At the r2SCAN with HSE06 band edges level, a Sc self-interstitial (Scᵢ) in rhombohedral copper scandium oxide (in the growth environment that most promotes this defect) shows a formation energy in the +3 charge state with the Fermi level at the valence band maximum of 1.88 eV.

According to r2SCAN+rVV10 with HSE06 band edges, P substituting for Se (PSe) in beta-indium monoselenide (P6₃/mmc, hexagonal) (in the growth environment that most promotes this defect) has a formation energy (EF = Eg/2) of 0.97 eV.

According to HSE, tin sesquioxide (R3̄, rhombohedral) has a V/N of 19 A^3/atom.

At the r2SCAN and r2SCAN+rVV10 level, La₂BaGe₂S₈ (Cc, monoclinic) (remark: signs depend on the cell's orientation) shows a Pockels coefficient r23 of 0.40 pm/V, a Pockels coefficient r51 of -0.37 pm/V, a Pockels coefficient r53 of -0.24 pm/V and a Pockels coefficient r42 of 0.15 pm/V.